DFT results

film of Al (111) on DyH$_2$ (111) by r2SCAN+rVV10 -> work of separation 1.51 J/m², shortest distance across 2.08 Å, contact potential 1.13 eV
film of NiMnSb (110) on Po (110) by r2SCAN+rVV10 -> work of separation 1.33 J/m², shortest distance across 2.61 Å, contact potential -0.05 eV
film of YScO$_3$ (110) on PbO (100) by r2SCAN+rVV10 -> work of separation 0.47 J/m², shortest distance across 2.49 Å, interface dipole -0.08 eV
P4mm BaTiO3(110) on Cc BiScO3(010) by r2SCAN+rVV10 -> work of separation 1.96 J/m², shortest distance across 1.94 Å
NiAl (110)/Ti-terminated 211 MAX-type Ti$_2$SC (0001) interface by r2SCAN+rVV10 -> work of separation 3.98 J/m², work of adhesion (at most twice the metal's surface energy) 3.98 J/m², contact angle 7 degrees, spacing 2.31 Å
film of monoclinic BiVO$_4$ (010) on 4H SiC (11-20) by r2SCAN+rVV10 -> work of separation 2.64 J/m², shortest distance across 1.65 Å, interface dipole 0.162 eV
P63/mmc PtSb(10-10) on R3m Sb2TeSe2(0001) by r2SCAN+rVV10 (remark: this method failed a lab check: work of separation) -> work of separation 0.35 J/m²
film of ErMg (110) on Sr$_2$GeSe$_4$ (100) by r2SCAN+rVV10 (remark: this method failed a lab check: work of separation) -> work of separation 2.02 J/m²
film of AlGaN$_2$ (010) [wurtzite (10-10)] on Nd$_2$O$_2$Se (01-11) by r2SCAN+rVV10 -> work of separation 1.02 J/m², shortest distance across 1.87 Å, interface dipole 0.34 eV
P63/mmc Sc2O2S(0001) on P63/mmc MoTe2(0001) by r2SCAN+rVV10 -> work of separation 0.46 J/m², shortest distance across 3.38 Å, interface dipole 0.31 eV
TiN (001)/SiO$_2$ (0001) (quartz type) interface by r2SCAN+rVV10 (remark: this method failed a lab check: a work of adhesion's change between two substrates) -> work of separation 0.350 J/m², work of adhesion (at most twice the metal's surface energy) 0.349 J/m², contact angle 144 degrees
Ag (001)/rock salt-type NbN (001) interface by r2SCAN+rVV10 -> work of separation 1.57 J/m², work of adhesion (at most twice the metal's surface energy) 1.57 J/m², contact angle 78 degrees, spacing 2.42 Å
film of ZrB$_{12}$ (110) on Te (10-10) by r2SCAN+rVV10 (remark: this method failed a lab check: work of separation) -> work of separation 1.86 J/m²
film of PtSn$_2$ (110) on KO (010) by r2SCAN+rVV10 (remark: this method failed a lab check: work of separation) -> work of separation 0.374 J/m²
Zn (0001)/olivine-type BeAl$_2$O$_4$ (100) interface by r2SCAN+rVV10 (remark: this method failed a lab check: a work of adhesion's change between two substrates) -> work of separation 1.15 J/m², work of adhesion (at most twice the metal's surface energy) 1.15 J/m², contact angle 4.95 degrees
film of Cs$_2$PtC$_2$ (10-10) on AlGa$_3$N$_4$ (010) [wurtzite (11-20)] by r2SCAN+rVV10 -> work of separation 0.30 J/m², shortest distance across 3.45 Å, interface dipole -1.26 eV
film of Th (100) on Nb$_3$Ge (100) by r2SCAN+rVV10 -> work of separation 3.41 J/m², shortest distance across 3.07 Å, contact potential -0.366 eV
Bi(0001) on N-ended MoN(11−20) (δ-MoN structure) by r2SCAN+rVV10 -> work of separation 0.47 J/m², work of adhesion (at most twice the metal's surface energy) 0.47 J/m², spacing 2.26 Å
P-3m1 ZrTe2(0001) on P42/mnm TiO2(101) by r2SCAN+rVV10 (remark: this method failed a lab check: work of separation) -> work of separation 0.293 J/m²
film of RuAl (100) on B$_6$O (10-11) by r2SCAN+rVV10 (remark: this method failed a lab check: work of separation) -> work of separation 3.66 J/m²
film of Ba$_3$TiS$_5$ (001) on AgAlSe$_2$ (101) by r2SCAN+rVV10 -> work of separation 0.71 J/m², shortest distance across 2.16 Å, interface dipole -1.84 eV
Fddd Sc2S3(001) on Fm-3m Ar(110) by r2SCAN+rVV10 -> work of separation 0.24 J/m², shortest distance across 3.04 Å, interface dipole 0.73 eV
film of Rb$_2$S$_3$ (110) on K$_2$S$_3$ (110) by r2SCAN+rVV10 -> work of separation 0.582 J/m², shortest distance across 3.17 Å, interface dipole -0.384 eV
Cmcm Pd3Te2(010) on R-3m NaTmS2(10-14) by r2SCAN+rVV10 (remark: this method failed a lab check: work of separation) -> work of separation 1.13 J/m²
film of NaN$_3$ (01-12) on Bi$_2$O$_2$Se (101) by r2SCAN+rVV10 -> work of separation 0.308 J/m², shortest distance across 2.51 Å, interface dipole -0.196 eV
film of Ir (100) on Bi$_2$Ti$_4$O$_{11}$ (100) by r2SCAN+rVV10 (remark: this method failed a lab check: work of separation) -> work of separation 0.73 J/m²
film of Zr$_5$Al$_3$C (10-10) on HoRh (110), fit 2 by r2SCAN+rVV10 -> work of separation 3.35 J/m², shortest distance across 2.48 Å, contact potential 0.891 eV
film of TaN (11-20) [P-6m2] on Nb$_3$Si$_2$ (100) by r2SCAN+rVV10 -> work of separation 3.73 J/m², shortest distance across 2.02 Å, contact potential 1.43 eV
film of rhombohedral MoS$_2$ (0001) on CaPtO$_3$ (010) by r2SCAN+rVV10 -> work of separation 0.71 J/m², shortest distance across 2.82 Å, interface dipole 2.83 eV
film of Mo$_3$Ga (110) on Ru (10-11), fit 2 by r2SCAN+rVV10 -> work of separation 5.05 J/m², shortest distance across 2.29 Å, contact potential -1.06 eV
Pmmn Cu3Al(100) on P-4m2 HgCdTe2(100) [zincblende (110)] by r2SCAN+rVV10 (remark: this method failed a lab check: work of separation) -> work of separation 1.10 J/m²
Sn (100)/niobium monoxide-type NbO (110) interface by r2SCAN+rVV10 -> work of separation 2.30 J/m², work of adhesion (at most twice the metal's surface energy) 1.19 J/m², contact angle 0 degrees, spacing 2.02 Å